Simulation summary

| compound | space group | theory | volume [A^3/atom] |
|---|---|---|---|
| C4H4TlI3N2 | P-1 | r2SCAN+D3(BJ) | 21 |
| Ga2PtMg6 | P-62m | PET-OMat-S (machine-learned potential) | 20 |